Within DFT-r2SCAN, F3K3O3W (R3, #146) is found to have a calculated least direct gap with spin-orbit coupling of 4.96 eV. Experimentally, F3K3O3W (monoclinic, Cm) has a band gap of 4.3 eV (298 K, minimum energy of interband transitions). Within r2SCAN+rVV10, Br7TiTl3 (Cm, #8) is found to have a calculated least direct gap with spin-orbit coupling of 1.26 eV.